| Compound | Space group | Case | Functional | Remark | Conduction-band effective mass [m_e] |
|---|---|---|---|---|---|
| K2SrHgCl6 (potassium strontium mercury chloride) | #146 | - | r²SCAN+rVV10 | - | 0.84 |
| KNa2ZnH5 | Immm | - | DFT (PBEsol) | - | 0.35 |
| NbCuO3Cl | #2 | - | r2SCAN meta-GGA | - | 7.50 |
| Na3VBO7P | #11 | - | r²SCAN+U | - | 12.00 |
| Ca2GaRuO6 (calcium gallium ruthenium oxide) | #14 | - | r2SCAN meta-GGA | - | 2.30 |
| PuRb2I2Br4 | #12 | - | r²SCAN+rVV10 | - | 13.00 |
| CsNaZn2P2 | P-3m1 | - | r2SCAN meta-GGA | - | 0.48 |
| Cd2Be5S7 (cadmium beryllium sulfide) | #160 | - | r2SCAN meta-GGA | - | 0.55 |
| CaPbTe2 (calcium lead telluride) | #166 | - | DFT (PBEsol) | - | 0.18 |
| CsYZnTe3 (cesium yttrium zinc telluride) | #63 | - | r²SCAN+rVV10 | - | 0.56 |
| Ag3SCl | #4 | - | r2SCAN meta-GGA | - | 0.28 |
| BiGaO3 (bismuth gallium oxide) | #26 | - | DFT (PBEsol) | - | 0.43 |
| Be2KP3O10 | #15 | - | r2SCAN meta-GGA | - | 0.56 |
| B6P2AsSb3 | #156 | - | r2SCAN meta-GGA | - | 0.39 |
| Na2ScBiSe2S2 | P2/m | +1.5% biaxial strain in the (001) plane | r2SCAN meta-GGA | doubtful | 0.84 |
| C13H17NO4 | #2 | - | r²SCAN+rVV10 | - | 6.00 |
| CrPaRuO6 (chromium protactinium ruthenium oxide) | #163 | - | r²SCAN+U | - | 6.10 |
| SrRh2P2 (strontium rhodium phosphide) | #154 | - | HSE06 hybrid DFT | - | 0.46 |
| Pb2ScBiO6 | R-3 | - | mBJ | - | 0.56 |
| HgCu2SiSTe2Se | #8 | - | HSE06 hybrid DFT | - | 0.21 |
| NaBiTeS | R3m | - | r²SCAN+rVV10 | - | 0.22 |
| BaYMnTe4 (barium yttrium manganese telluride) | #11 | - | r²SCAN+rVV10 | - | 0.17 |
| As2S3 | C2/m | - | r²SCAN+rVV10 | - | 0.45 |
| C14H18O7 | #4 | - | r²SCAN+rVV10 | - | 5.10 |